First-principles data

## orthorhombic AuGa4Se7 (#31)
HSE06 results
theoretical electronic band gap E_g with SOC included: 0.00 eV

## cubic Fe2Rh6B (#225)
r²SCAN results
elastic modulus c11: 355 GPa
elastic modulus c12: 179 GPa
elastic modulus c44: 112 GPa

## orthorhombic BaMgAuGa2 (#44)
r²SCAN results
average Ba Bader charge: 1.24 e
average Mg Bader charge: 1.46 e
average Au Bader charge: -1.51 e
average Ga Bader charge: -0.60 e

## cubic Cs2Sn2Se3 (#198)
r²SCAN results
calculated density: 4.40 g cm⁻³
energy above the lowest-energy combination of other phases: 61 meV atom⁻¹
cohesive energy: 3.10 eV per atom

## amorphous Zr0.46Hf0.24Ti0.16Lu0.14O1.93
r2SCAN+rVV10 results
remark: a learned potential made the glass
high-frequency dielectric constant ε_∞: 4.58
ε_s: 20.8

## YMgIrPd (F-43m)
r²SCAN results
imaginary part of the interband dielectric function at 0.5 eV: 187
imaginary part of the interband dielectric function at 0.75 eV: 65
imaginary part of the interband dielectric function at 1 eV: 54
imaginary part of the interband dielectric function at 1.25 eV: 34
imaginary part of the interband dielectric function at 1.5 eV: 24
imaginary part of the interband dielectric function at 2 eV: 11

## perovskite YScO3(110) covered by hexagonal Ti3Se4(10-10)
r2SCAN+rVV10 results
shortest interatomic distance across the interface: 1.86 angstrom
interfacial dipole shift: 2.09 eV

## tetragonal CaZr(AsO4)2 (#119)
r²SCAN results
remark: signs depend on the cell's orientation
clamped-ion electro-optic coefficient r51: 0.83 pm/V
clamped-ion electro-optic coefficient r13: 0.98 pm/V

## MgNiGe2O6 (C2/c)
HSE06 results
ion-clamped dielectric constant: 3.40
refractive index: 1.84
double refraction: 0.039
R (below E_g): 0.088
electronic contribution to the polarizability: 11.5 Å³ per formula unit

## tetragonal TaAg2In (#99)
PET-OMAD-S (machine-learned potential) results
G_H: 43.69 GPa
isotropic Young's modulus in the Voigt–Reuss–Hill (VRH) scheme: 117.0 GPa
stiffness matrix element C11: 208.6 GPa
stiffness matrix element C12: 66.72 GPa
stiffness matrix element C13: 101.6 GPa
stiffness matrix element C33: 140.8 GPa

## Mg3Ta2O8 (Cmce)
r²SCAN results
modulus of rigidity (G): 62.1 GPa
Young's modulus: 157 GPa
Poisson's ratio: 0.27
calculated density: 6.00 g cm⁻³
bulk modulus (K): 112 GPa
universal elastic anisotropy (A_U): 0.23

## wurtzite Ge0.5Si0.5 (#186), valence-band holes
r2SCAN + SOC results
remark: The undoped crystal's own electrons and holes change the coefficient by 10 μV/K or more up to 10¹⁸ per cm³ at 600 K and up to 10¹⁹ at 900 K, and the second set's often at heavier doping and lower temperature too. Those values, of which some even have their sign reversed, hang on the gap, and on giving electrons and holes the same relaxation time. r2SCAN usually makes a gap too narrow. HSE06 gives these bands a gap of 0.91 eV
peak τ-scaled power factor σS²/τ at 300 K: 4.0 ×10¹⁰ W/(m K² s)
peak τ-scaled power factor σS²/τ at 600 K: 13 ×10¹⁰ W/(m K² s)
peak τ-scaled power factor σS²/τ at 900 K: 28 ×10¹⁰ W/(m K² s)